Simulation summary

PbCdNa₂S₂Se₂ (Fmm2) by DFT (r2SCAN) → min. optical phonon freq. at Γ (imag. as negative) 39.71 cm^-1
C₂H₈NCl (P2₁/m) by r2SCAN+rVV10 → Cl quadrupolar coupling magnitude 5.90 MHz, highest zero-field quadrupole resonance frequency of the Cl nuclei 3.08 MHz
TaTiMo2Si4 (Pm) by DFT (r2SCAN) → mean density of states in a window of roughly ±0.2 eV centred on E_F 0.445 states/eV per atom
In₂NbHf₅ (C2/m), zinc substituting for indium (ZnIn), substituted fraction x = 1/8 by DFT (r2SCAN) → substitutional energy 0.42 eV
InRh₆Mg₅ (Immm) by DFT (r2SCAN) → optical reflectivity R at 450 nm 51 %, optical reflectivity R at 550 nm 53 %, optical reflectivity R at 633 nm 55 %, optical reflectivity R at 650 nm 55 %
wurtzite ZnSe (P6₃mc), selenium-on-zinc antisite (SeZn) by r2SCAN with HSE06 band edges → 300 K emission peak width (FWHM) for capture of a VBM hole by the -1 charge state 0.52 eV
WVMg₂O₆ (P2₁/c) by r2SCAN+U → Néel temperature 138 K, T_MFA 200 K, Weiss temperature θ_W 37 K, magnon band width 133 meV, maximum magnon velocity 14 km s⁻¹
TbNaFr₂Br₆ (Fm3̄m) by r2SCAN+rVV10 (remark: 4f levels left out) → E above hull 0.0 meV/atom, volumetric mass density 5.13 g/cm3, DFT+SOC formation energy -2.082 eV/atom
Sn₂InV₉ (P3̄c1) by DFT (PBEsol) → shear modulus 15 GPa, Young's modulus (Y) 44 GPa
Ga₂AuPdCa (I4̄m2) by DFT (r2SCAN) → (ρλ)_max (worst transport axis) 13.6 ×10⁻¹⁶ Ω m²
AlKH₄P₄O₁₄ (P1̄) by r2SCAN+rVV10 → valence-band density-of-states effective mass 8.0 mₑ, valence band effective density of states N_v at 300 K 5.7e+20 cm⁻³, valence-band separation E_v1 − E_v2 0.11 eV
Cu3PSe3S (Cm) by GW (G0W0 from r2SCAN) → quasiparticle renormalization factor Z at the VBM 0.69, Z(CBM) 0.73